Calculated properties

r2SCAN run on ZrCuSiAs-type LaZnAsO finished: unit-cell volume = 152.4 Å³, number of formula units Z = 2, volume per atom = 19.05 Å³
PBEsol run on CoNiGeSi in No. 11 finished: unit-cell volume = 98.33 Å³, number of atoms in the cell = 8